First-principles data

* I-42m Zr3GeO8(001) on C2/c BiVO4(010): r2SCAN+rVV10 with HSE06 band edges valence-band edge of the film above that of the substrate -0.91 eV, conduction-band edge of the film above that of the substrate 1.67 eV
* film of SiO$_2$(101) [I$\bar{4}$2d] on Fe$_2$O$_3$(0001): r2SCAN+rVV10 with HSE06 band edges valence-band edge of the film above that of the substrate -0.98 eV, conduction-band edge of the film above that of the substrate 3.41 eV
* Pnma BeAl2O4(100) on P63/mmc MoS2(0001): r2SCAN+rVV10 with HSE06 band edges valence-band edge of the film above that of the substrate -0.82 eV, conduction-band edge of the film above that of the substrate 6.14 eV
* film of Tm$_2$O$_2$S(0001) on Ge$_2$Sb$_2$Te$_5$(0001): r2SCAN+rVV10 with HSE06 band edges (remark: 4f levels left out) valence-band edge of the film above that of the substrate -1.22 eV, conduction-band edge of the film above that of the substrate 2.58 eV
* Pm-3m BaZrO3(110) on Pnma BaCeO3(001): r2SCAN+rVV10 with HSE06 band edges valence-band edge of the film above that of the substrate -0.441 eV, conduction-band edge of the film above that of the substrate 0.340 eV
* P63/mmc BN(0001) on P63/mmc Na3Sb(0001): r2SCAN+rVV10 with HSE06 band edges valence-band edge of the film above that of the substrate -4.16 eV, conduction-band edge of the film above that of the substrate 0.47 eV
* film of GeSb$_2$Te$_4$(0001) on Bi$_2$O$_2$Se(103): r2SCAN+rVV10 with HSE06 band edges valence-band edge of the film above that of the substrate 0.740 eV
* film of Ba$_2$BiSbO$_6$(0001) on Sc$_2$O$_2$S(0001): r2SCAN+rVV10 with HSE06 band edges valence-band edge of the film above that of the substrate 0.56 eV
* film of SnWO$_4$(110) on SnO$_2$(100), fit 3: r2SCAN+rVV10 with HSE06 band edges valence-band edge of the film above that of the substrate 2.11 eV, conduction-band edge of the film above that of the substrate 1.03 eV
* film of Si$_2$N$_2$O(010) on GaAsO$_4$(0001): r2SCAN+rVV10 with HSE06 band edges valence-band edge of the film above that of the substrate 1.67 eV, conduction-band edge of the film above that of the substrate 3.01 eV
* film of Ba$_3$As$_{14}$(011) on MoSe$_2$(0001): r2SCAN+rVV10 with HSE06 band edges valence-band edge of the film above that of the substrate 0.107 eV, conduction-band edge of the film above that of the substrate 0.464 eV
* R-3m NaTmS2(0001) on Pnma SrIn2O4(100): r2SCAN+rVV10 with HSE06 band edges (remark: 4f levels left out) valence-band edge of the film above that of the substrate 1.58 eV, conduction-band edge of the film above that of the substrate 1.26 eV
* film of Pb$_2$ZrTiO$_6$(100) [perovskite (110)] on ZnAl$_2$O$_4$(110), fit 2: r2SCAN+rVV10 with HSE06 band edges valence-band edge of the film above that of the substrate 0.554 eV
* film of Ga$_2$AsP(001) [zincblende (100)] on AlP(100), fit 2: HSE06 (remark: not checked against measurements) valence-band edge of the film above that of the substrate 0.94 eV, conduction-band edge of the film above that of the substrate 0.44 eV
* film of AlN(11$\bar{2}$0) on K$_3$AuO(110): r2SCAN+rVV10 with HSE06 band edges valence-band edge of the film above that of the substrate -3.20 eV, conduction-band edge of the film above that of the substrate 1.04 eV
* C2/m As2Te3(001) on Fm-3m SrF2(111): r2SCAN+rVV10 with HSE06 band edges valence-band edge of the film above that of the substrate 4.68 eV, conduction-band edge of the film above that of the substrate -3.72 eV
* film of PtS$_2$(0001) on cubic CsPbBr$_3$(100): r2SCAN+rVV10 with HSE06 band edges valence-band edge of the film above that of the substrate -0.998 eV, conduction-band edge of the film above that of the substrate -0.820 eV
* film of LaYO$_3$(001) on ZnTe(110): r2SCAN+rVV10 with HSE06 band edges valence-band edge of the film above that of the substrate -2.01 eV, conduction-band edge of the film above that of the substrate 2.31 eV
* film of ZnSiO$_3$(100) on hexagonal MoS$_2$(0001): r2SCAN+rVV10 with HSE06 band edges valence-band edge of the film above that of the substrate -1.14 eV, conduction-band edge of the film above that of the substrate 2.96 eV
* film of InN(10$\bar{1}$0) on LiOH(001): r2SCAN+rVV10 with HSE06 band edges valence-band edge of the film above that of the substrate 2.93 eV, conduction-band edge of the film above that of the substrate -2.58 eV
* film of CeO$_2$(111) on YCuS$_2$(001): r2SCAN+rVV10 with HSE06 band edges valence-band edge of the film above that of the substrate -0.95 eV, conduction-band edge of the film above that of the substrate -0.13 eV
* film of RbIO$_3$(11$\bar{2}$0) on Ge(110), fit 2: r2SCAN+rVV10 with HSE06 band edges valence-band edge of the film above that of the substrate -3.21 eV, conduction-band edge of the film above that of the substrate -0.293 eV
* film of MgIn$_2$S$_4$(100) on SrBi$_2$Ta$_2$O$_9$(100): r2SCAN+rVV10 with HSE06 band edges valence-band edge of the film above that of the substrate 1.59 eV, conduction-band edge of the film above that of the substrate 0.58 eV
* film of Cu$_2$S(100) on NaInSe$_2$(01$\bar{1}$2): r2SCAN+rVV10 with HSE06 band edges valence-band edge of the film above that of the substrate 0.99 eV, conduction-band edge of the film above that of the substrate 0.53 eV
* film of CaI$_2$(0001) on hexagonal BN(0001): r2SCAN+rVV10 with HSE06 band edges valence-band edge of the film above that of the substrate -0.11 eV, conduction-band edge of the film above that of the substrate -1.35 eV
* film of ZnPdF$_6$(0001) on CaPtF$_6$(01$\bar{1}$2): r2SCAN+rVV10 with HSE06 band edges valence-band edge of the film above that of the substrate -1.98 eV, conduction-band edge of the film above that of the substrate -2.72 eV
* I-42d MgSiAs2(001) on F-43m InP(100), fit 2: r2SCAN+rVV10 with HSE06 band edges (remark: not checked against measurements) valence-band edge of the film above that of the substrate 0.10 eV, conduction-band edge of the film above that of the substrate 0.47 eV
* film of SrTiO$_3$(100) on AlP(100), fit 2: r2SCAN+rVV10 with HSE06 band edges valence-band edge of the film above that of the substrate -2.33 eV, conduction-band edge of the film above that of the substrate -1.26 eV
* P-3m1 Ge2Sb2Te5(0001) on Pa-3 SrN2O6(111): r2SCAN+rVV10 with HSE06 band edges valence-band edge of the film above that of the substrate 4.97 eV, conduction-band edge of the film above that of the substrate -0.48 eV
* film of MgO$_2$H$_2$(0001) on SrMg$_2$Bi$_2$(0001): r2SCAN+rVV10 with HSE06 band edges valence-band edge of the film above that of the substrate -5.04 eV, conduction-band edge of the film above that of the substrate 0.939 eV
* film of Sc$_2$O$_3$(100) on Si$_2$CN$_4$(100): r2SCAN+rVV10 with HSE06 band edges valence-band edge of the film above that of the substrate -0.91 eV, conduction-band edge of the film above that of the substrate -1.00 eV
* film of SiC(110) [F$\bar{4}$3m] on BP(110): HSE06 valence-band edge of the film above that of the substrate -1.62 eV